When a Li substitutional on Mg in magnesium selenate (Pnma) is calculated with r2SCAN with HSE06 band edges, the N_unpaired (q = +1) is 0.00, the N_unpaired (q = 0) is 1 and the N_unpaired (q = -1) is 0.00.

When GaFe₈Sc₃ (Cm) is calculated with r2SCAN, the density of states within about 0.4 eV of the Fermi energy is 0.710 states/eV per atom, the spin polarization ratio near the Fermi energy is -36.87 % and the highest spin moment of any atom is 2.539 μ_B.

When YCuPb (P63mc) is calculated with r2SCAN, the plasma energy is 1.94 eV, the RMS Fermi velocity is 5.17 ×10⁵ m/s, the ρ·λ is 76.9 ×10⁻¹⁶ Ω m², the minimum unscreened plasma frequency is 1.30 eV, the Drude plasma energy (maximum over directions) is 2.19 eV and the ρλ product along the best axis is 62.9 ×10⁻¹⁶ Ω m².

When Mg₂LaAsS₅ (P-1) is calculated with PET-MAD, harmonic, on a structure that the potential relaxed and DFT didn't, the MLIP-predicted lowest ω_opt(Γ) (< 0 if imaginary) is 27 cm⁻¹, the maximum phonon frequency at Γ from a machine-learned interatomic potential (no NAC) is 383 cm⁻¹, the lowest cell-doubling zone-boundary phonon frequency (MLIP, imaginary modes shown as negative) is 15 cm⁻¹, the largest imaginary phonon frequency from a machine-learning potential (given as negative, 0 if none) is 0 cm⁻¹, the maximum phonon frequency (machine-learning potential) is 383 cm⁻¹ and the ⟨ω_ph⟩ (ML potential) is 194 cm⁻¹.

We ran r2SCAN with HSE06 band edges on a N substitutional on S in In₃YS₆ (P2₁/m) (Wyckoff site 2e at 0.96, 0.25, 0.1, growth conditions giving the lowest defect formation energy) and found that its defect formation energy E^f for a mid-gap Fermi level is 2.72 eV.

When electrons as charge carriers in langasite-type STGS is calculated with HSE06 + spin-orbit coupling, the peak τ-scaled power factor σS²/τ at 300 K is 3.5 ×10¹⁰ W/(m K² s), the peak τ-scaled power factor σS²/τ at 600 K is 11 ×10¹⁰ W/(m K² s) and the peak τ-scaled power factor σS²/τ at 900 K is 17 ×10¹⁰ W/(m K² s).

We ran r2SCAN + spin-orbit coupling on electrons as charge carriers in CdCu₂SiTe₂S₂ (C2) and found that its S (300 K, doping 1e+18 cm⁻³) is -258 uV/K, its S (300 K, doping 1e+19 cm⁻³) is -99 uV/K and its S (300 K, doping 1e+20 cm⁻³) is -61 uV/K.

When Tl₂SbAsO₆ (R3) is calculated with r2SCAN+rVV10, the net magnetic moment μ is 0.00 μB per atom.

We ran r2SCAN and HSE06 on IrNa₂Cs₂O₄ (C2/m) and found that its ε_s is 9.7.

When the (120) face of betaII-lithium manganese orthosilicate (terminated by Li over MnO, O and LiO, from the bulk band edges) is calculated with r2SCAN+U, the VBM depth below vacuum is 4.96 eV.

When AlV₃Zr₂ (R-3m) is calculated with r2SCAN+SOC, the heat of formation is -0.12 eV per atom.

When I4/mmm Ba2ZnN2(001) on Pna21 BiInO3(110) is calculated with r2SCAN+rVV10 with HSE06 band edges, the VBO (Ba₂ZnN₂ − BiInO₃) is 1.52 eV.

When La2Co15Cu2 (R-3m) is calculated with r2SCAN, the Co–Co nearest-neighbor distance is 2.37 Å, the Cu–Cu nearest-neighbor distance is 2.38 Å and the first-neighbor distance r(La–Cu) is 2.93 Å.

When PtPdLa₄I₂ (P2/m) is calculated with r2SCAN+rVV10, the product of resistivity and electron mean free path along the least favourable axis is 144 ×10⁻¹⁶ Ω m².

When AlInTe₂ (Cm) is calculated with r2SCAN, the average Te-site bond length (2 nearest neighbors) is 2.637 Å.

We ran HSE06 on SrIrZn2 (R3m) (-3% biaxial strain in the (0001) plane) and found that its lowest optical phonon frequency at Γ (imaginary shown as negative) is 65.84 cm⁻¹.

We ran PBEsol on TiNiLa₂O₆ (R-3) (remark: not the ground state) and found that its net magnetic moment μ is 0.20 μB per atom.

When Al₃Cu₂Ni (Cmmm) is calculated with r2SCAN, the bare intraband plasma frequency ħω_p is 6.42 eV, the lowest of the three principal unscreened plasma energies is 6.05 eV, the position of the lowest plasmon resonance is 17.28 eV, the negative of the ratio of the real to the imaginary part of the permittivity at 633 nm is 0.10, the α_s (opaque sample) is 37 % and the luminous transmittance of a 10 nm thick film is 15 %.

We ran r2SCAN on BeLuLa₃S₇ (P6₃) (T/K = 600) and found that its lattice contribution to the thermal conductivity along a within one grain of size 100 nm is 0.71 W m-1 K-1, its b-axis lattice thermal conductivity of a single 100 nm grain is 0.71 W m-1 K-1 and its phonon thermal conductivity in the c direction inside one 100 nm grain is 1.2 W m-1 K-1.

We ran HSE06 on the (001) surface of Cs2CrO4 (Pnma) (ending in Cs over 2 O, from the bulk band edges) and found that its VBM depth below vacuum is 6.27 eV.

When PdFe₁₅ (Pm-3m) is calculated with r2SCAN (remark: metallic, and in good metals electrons carry most of the heat), the κ_e at 300 K (Wiedemann–Franz, PBEsol) is 61 W m-1 K-1, the ratio of bulk to shear moduli (K/G) is 2.70, the longitudinal acoustic velocity is 5.73 km s⁻¹, the transverse wave speed c_T is 2.85 km s⁻¹, the average sound velocity is 3.20 km s⁻¹, the Θ_D is 417 K and the minimum phonon thermal conductivity is 1.2 W m-1 K-1.

We ran r2SCAN on alpha-quartz silicon dioxide and found that its direction-averaged coefficient of linear thermal expansion (CLTE) at 300 K is 8.1 ×10⁻⁶ K⁻¹, its average linear CTE (300–1000 K) is 10.0 ×10⁻⁶ K⁻¹, its α_L (full QHA, 300 K) is 8.2 ×10⁻⁶ K⁻¹, its thermodynamic Gruneisen parameter (300 K) is 0.48, its thermal pressure slope α_V·K_T at 300 K is 0.92 MPa/K and its ΔV_ZP/V_static is 0.97 % of volume. In experiments on it, the linear thermal expansion coefficient is 13 10⁻⁶/K (quartz, 293 K) and the Grüneisen parameter is 0.69 (α-quartz, single crystal, 298 K).

We ran r2SCAN on CuSrBaGe₂Si (Fmmm) and found that its principal EFG component V_zz at the Ba site is 3.71 ×10²¹ V/m², its η of the EFG at Ba is 0.68, its magnitude of e²qQ/h at the Ba site is 21.2 MHz, its highest-frequency Ba NQR line is 11.4 MHz, its principal EFG component V_zz at the Sr site is -1.63 ×10²¹ V/m² and its η of the EFG at Sr is 0.02.

When layered perovskite Ta₂SrLi₂O₇ (Cmcm) (T/K = 300) is calculated with r2SCAN, the third- to second-order force ratio F_3/F_2 in percent at classical thermal displacements is 15, the percent of heat-carrying phonon scattering due to four-phonon processes is 13 and the wave-like tunneling share of κ_L in percent is 19.

We ran r2SCAN on In₃Hf₂ (P4/m) and found that its real part of the dielectric constant at a wavelength of 633 nm is 5.2 and its imaginary part of the relative permittivity at 633 nm is 23.

When barium tritelluride (P-42₁m) is calculated with HSE06 with spin-orbit coupling where it matters, averaged at 300 K, over all directions, the ⟨m_h*⟩ (HSE06) is 1.33 m_e.

When electrons in P2S7 (P-1) is calculated with r2SCAN + spin-orbit coupling, the S (300 K, doping 1e+18 cm⁻³) is -576 uV/K, the S (300 K, doping 1e+19 cm⁻³) is -378 uV/K, the S (300 K, doping 1e+20 cm⁻³) is -185 uV/K and the S (300 K, doping 1e+21 cm⁻³) is -64 uV/K.

We ran r2SCAN+rVV10 on Ra2HgO2Br2 (C2/m) and found that its 5d orbital population per Hg atom (occupied states) is 9.6, its occupied Hg 5d band centre relative to the VBM is -5.40 eV, its 2p orbital population per O atom (occupied states) is 5.3, its occupied O 2p band centre relative to the VBM is -1.15 eV, its 4p orbital population per Br atom (occupied states) is 5.8 and its occupied Br 4p band centre relative to the VBM is -1.50 eV.

We ran r2SCAN on ScRuIn5 (P4/mmm) and found that its λ_dip (reflectance) is 520 nm and its dip reflectivity R_dip is 51 %.

When Nb2CrRh (P4/mmm) is calculated with r2SCAN, the product of resistivity and electron mean free path along the least favourable axis is 11.9 ×10⁻¹⁶ Ω m².

When Cd4Zn3Se7 (R3m) is calculated with Stillinger-Weber (force field), the atomic volume is 25.4 Å3/atom.

When thallous nitrate-II (P3₁) is calculated with r2SCAN + spin-orbit coupling, the E_g (r2SCAN+SOC) is 3.35 eV.